Simulation summary

r2SCAN gives Ti₁₀CrSb₅ in I422, #97 a magnetic moment per formula unit of 0.00 μB. r2SCAN gives Zr₃Co₃SnBi₂ in I4̄m2, #119 a magnetic moment per formula unit of 0.00 μB. r²SCAN+rVV10 predicts that GeS2 in I212121 has a magnetic moment per formula unit of 0.00 μB. r2SCAN gives LiSn4Se8 in F-43m a magnetic moment per formula unit of 0.00 μB. r2SCAN predicts that FeCo₄Ni₅ in Cmmm, #65 has a magnetic moment per formula unit of 14.08 μB. r²SCAN+rVV10 gives Li₄Tl₂BiSb in P6₃/mmc, #194 a magnetic moment per formula unit of 0.00 μB. PBE+U gives Au2CoGeO4 in Pc a magnetic moment per formula unit of 0.00 μB. HSEsol gives Sr₂FeAuO₆ in R3̄, #148 (remark: not the ground state) a magnetic moment per formula unit of 5.0 μB. TM gives MnNi₅Fe₂ in I4/mmm, #139 (remark: another spin order may be lower) a magnetic moment per formula unit of 11.88 μB. r²SCAN+rVV10 predicts that Cs2NaLuI6 in Fm-3m has a magnetic moment per formula unit of 0.00 μB. r2SCAN gives Sc₃Ni₂ in I4/mmm, #139 a magnetic moment per formula unit of 0.00 μB. r2SCAN predicts that Cr₅Te₈ in P2/m, #10 has a magnetic moment per formula unit of 14.84 μB. r2SCAN gives SrCaMn₂O₆ in P4/mmm, #123 (remark: not the ground state) a magnetic moment per formula unit of 6.09 μB. revPBE predicts that Gd4GaSbS9 in Aea2 (remark: in its own antiferromagnetic order) has a magnetic moment per formula unit of 0.00 μB. LDA (VWN) gives Ir₂CoNiAl₄ in P4mm, #99 a magnetic moment per formula unit of 0.37 μB. HSE06 predicts that GaAlS₃ in Cc, #9 has a magnetic moment per formula unit of 0.00 μB.